r²SCAN+rVV10 gives C9H7FO2S [P-1] an elastic stiffness constant C44 of 7.3 GPa, an elastic stiffness constant C55 of 8.5 GPa, an elastic stiffness constant C66 of 8.2 GPa, an elastic stiffness constant C14 of -2.0 GPa, an elastic stiffness constant C15 of -4.9 GPa and an elastic stiffness constant C16 of 1.7 GPa.
PBEsol gives La4RhAg3 [No. 25] (biaxial ε_∥ = -2.25%, (100) plane) an average DOS within approximately ±0.2 eV of the Fermi level of 0.952 states/eV per atom, a ΔE vs. the undeformed cell of 6.159 meV/atom and an average in-plane normal stress (+ tensile, − compressive) of -1.569 GPa.